SrNb4O6 in P4/mmm, neutral O vacancy, site 2h at 0.5 0.5 0.12, O-rich / r2SCAN / formation energy E_f 6.16 eV
A15 triniobium aluminide / r2SCAN / volume-specific absorption cross-section σ_abs/V of a small sphere in H₂O (400–700 nm) 11 μm²/μm³ / volume-specific absorption cross-section σ_abs/V of a small sphere in H₂O (700–1350 nm) 4.5 μm²/μm³
AgHg2InS4 in I-42m / HSE06 / computed minimum vertical band gap 0.901 eV / hole eff. mass (directional harmonic avg.) 0.270 m₀
Ra4CaCu2O6(CO3) in Amm2 / r2SCAN / energy separation ΔE to the next valence band 0.02 eV
Sr3Zn4Ga2 in C2/m / r2SCAN / B0 40 GPa
Ba2In2SnBi4 in C2/m / r2SCAN+rVV10 / optical dielectric constant (real part, 633 nm) 3.6 / dielectric loss factor ε″ at 633 nm wavelength 26
In0.4375Ga0.5625As/In0.4375Al0.5Ga0.0625As0.25P0.75 on In0.375Al0.625As(001) / HSE06 with spin–orbit coupling / conduction band step from In0.4375Ga0.5625As to In0.4375Al0.5Ga0.0625As0.25P0.75 0.592 eV / valence band step from In0.4375Al0.5Ga0.0625As0.25P0.75 to In0.4375Ga0.5625As 0.534 eV / computed energy gap of In0.4375Ga0.5625As 0.719 eV / computed energy gap of In0.4375Al0.5Ga0.0625As0.25P0.75 1.84 eV
Tb5Ni2In4 in Pbam / r2SCAN / 44 component of the elastic stiffness tensor in Voigt notation 44.8 GPa / 55 component of the elastic stiffness tensor in Voigt notation 52.8 GPa / 66 component of the elastic stiffness tensor in Voigt notation 42.1 GPa
Mg2ZrZn4 in Immm / r2SCAN / interband part of Im ε(ω) at a photon energy of 0.5 eV 57 / interband part of Im ε(ω) at a photon energy of 0.75 eV 50 / interband part of Im ε(ω) at a photon energy of 1 eV 57 / interband part of Im ε(ω) at a photon energy of 1.25 eV 39 / interband part of Im ε(ω) at a photon energy of 1.5 eV 29 / interband part of Im ε(ω) at a photon energy of 2 eV 21
Fr2CeCl6 in P-3m1 / r2SCAN+U / size of the Cl NMR quadrupolar coupling CQ 7.80 MHz / highest NQR transition frequency for Cl 3.96 MHz
CaCuPu2O8 in Cmmm / r2SCAN+U / 2p-projected electron count per O site in the occupied bands 4.6 / occupied O 2p band center relative to the valence band maximum -2.72 eV
Rb4U3O10 in Cmmm / r2SCAN+U / net magnetization 0.039 T